Simulation summary

HSE06 gives Si on the Ga site in alpha-gallium nitride (remark: further charges may be stable) a (+1/0) defect level below the bottom of the conduction band of 0.03 eV. As measured, GaN (P63mc) has a defect level below the conduction band of 30 meV (for Si, donor, Hall effect and photoluminescence).
DD-RSH-CAM predicts that V on Bi's site in tetragonal zircon BiVO4 in I41/amd (remark: further charges may be stable) has a (+2/+1) defect level below the bottom of the conduction band of 4.17 eV, a (+1/0) defect level above the top of the valence band of 1.39 eV, a (+1/0) defect level below the bottom of the conduction band of 3.28 eV, a (0/-2) defect level above the top of the valence band of 3.48 eV and a (0/-2) defect level below the bottom of the conduction band of 1.20 eV.
HSE06 predicts that Ge vacancy in Rb2GeS3 in C2/m has a (+2/+1) defect level below the bottom of the conduction band of 2.74 eV, a (+1/0) defect level above the top of the valence band of 0.76 eV, a (+1/0) defect level below the bottom of the conduction band of 2.63 eV, a (0/-2) defect level above the top of the valence band of 2.85 eV and a (0/-2) defect level below the bottom of the conduction band of 0.54 eV.
HSE06 predicts that a vacancy on the O sublattice in Na₃VO₄·3H₂O in R3, No. 146 (at (0, 0, 0.81), Wyckoff 3a) (remark: further charges may be stable) has a (+1/0) defect level below the bottom of the conduction band of 1.99 eV.
HSE06 gives a vacancy on the W sublattice in tungsten sulfoselenide in P6̄m2, No. 187 (1d position, fractional coordinates 1/3, 2/3, 0.5) (remark: further charges may be stable) a (+1/0) defect level below the bottom of the conduction band of 1.03 eV, a (0/-1) defect level above the top of the valence band of 0.86 eV and a (0/-1) defect level below the bottom of the conduction band of 0.31 eV.
r2SCAN with HSE06 band edges gives Ni on Nb's site in SnNb2O6 in C2/c a (-2/-3) defect level below the bottom of the conduction band of 2.15 eV.